| compound | space group | case | theory | remark | result |
|---|---|---|---|---|---|
| K$_{2}$Li$_{2}$PtO$_{4}$ | C2/m, #12 | uniaxially strained by +1% along [001] | PBEsol | without LO-TO splitting | highest zone-center phonon frequency 698 cm⁻¹ |
| Zr$_{16.9}$Al$_{11.3}$Hf$_{7}$O$_{64.8}$ glass | - | - | r2SCAN+rVV10 | a learned potential made the glass | density 5.783 g/cm³; Young's modulus 148.566 GPa; mean coordination of the cations 5.915; mean bond length 2.043 Å; formation energy -3.545 eV/atom |
| NiS (11$\bar{2}$0)/SnSe (010) [Cmcm] interface | - | - | r2SCAN+rVV10 | - | shortest distance across 2.81 Å; interface dipole 0.92 eV |
| La$_{2}$RhAl$_{3}$ | R$\bar{3}$m, #166 | - | r2SCAN | - | resistivity times mean free path along worst axis 22.2 ×10⁻¹⁶ Ω m² |
| In2Ga3N5 | I-4m2 | - | PET-MAD-S 1.6+D3(BJ) (machine-learned potential) | - | volume 12.8 Å³ per atom |
| LiTlIn2I4 | P2/m | - | HSE06 | - | computed band gap 1.63 eV |
| ScFe$_{4}$P$_{2}$ | P4$_{2}$/mnm, #136 | - | r2SCAN | - | field gradient Vzz (P) -0.37 ×10²¹ V/m²; field gradient's asymmetry (P) 0.39 |
| MnPt7 | I4/mmm | - | PET-OMat-S (machine-learned potential) | - | volume 15.4 Å³ per atom |
| AuAlTe$_{2}$ | Ibam, #72 | CB electrons | r2SCAN+SOC | - | highest power factor over relaxation time (300 K) 2.0 ×10¹⁰ W/(m K² s); highest power factor over relaxation time (600 K) 5.4 ×10¹⁰ W/(m K² s); highest power factor over relaxation time (900 K) 15 ×10¹⁰ W/(m K² s) |
| Bi$_{2}$O$_{2}$S | Pnnm, #58 | +0.5% (100) biaxial strain | HSE06 | - | computed smallest direct gap 2.107 eV |
| Ti$_{3}$Ir/amorphous HfO$_{2}$ stack | - | - | r2SCAN with HSE06 band edges | a learned potential made the glass; doubtful | hole barrier 4.326 eV |
| La$_{2}$SbS$_{5}$ | Pbam, #55 | - | r2SCAN | - | unscreened plasma energy of free electrons 1.88 eV; least unscreened plasma energy over polarisations 1.21 eV; lowest plasmon 16.63 eV; interband onset 0.67 eV; sunlight absorbed by an opaque piece 70 %; daylight through a 10 nm film 51 % |
| wurtzite AlN | P6$_{3}$mc, #186 | Pd substitutional on Al | HSE06 | - | transition level above valence band (+2/+1) 0.15 eV; transition level below conduction band (+2/+1) 5.45 eV; transition level above valence band (+1/0) 1.14 eV; transition level below conduction band (+1/0) 4.46 eV; transition level above valence band (0/-1) 2.51 eV; transition level below conduction band (0/-1) 3.09 eV |
| Al5P2As2Sb | C2 | - | TASK | doubtful | mean electron effective mass 0.32 electron masses |
| Zn$_{2}$SnSe$_{4}$ | I$\bar{4}$, #82 | F substitutional on Se | r2SCAN+rVV10 with HSE06 band edges | - | zero phonon line (hole capture at charge 0) 0.94 eV; relaxation energy (hole capture at charge 0) 0.67 eV; mean phonon energy (hole capture at charge 0) 11 meV; lower bound on the Huang Rhys factor (hole capture at charge 0) 59.2; classical barrier to nonradiative capture (hole capture at charge 0) 0.03 eV |
| Na$_{2}$Mn$_{2}$Se$_{3}$ | C2/c, #15 | - | r2SCAN and HSE06 | - | electronic permittivity 4.62; ionic permittivity 3.89; refractive index 2.15; birefringence 0.088; reflectance below the gap 0.133; electronic polarisability 22.1 Å³ per formula unit |